First-principles data

At the PET-OMat-S (machine-learned potential) level, orthorhombic Nb₆Mo₅Ti in #71 shows a formation energy per atom of -0.08 eV/atom.

According to r²SCAN+rVV10, Ba2Rh2GeSi in P4mm has an ε″ (interband, 3 eV) of 12 and an ε″ (interband, 5 eV) of 4.6.